{"compound": "tetragonal ZrTi2CuCd2", "space_group": "I4/mmm, No. 139", "method": "HISS", "remark": "doubtful: it relaxed to a cell whose proportions differ from the given one's by over 8%; another spin order may be lower", "magnetic moment [μB per formula unit]": 3.25}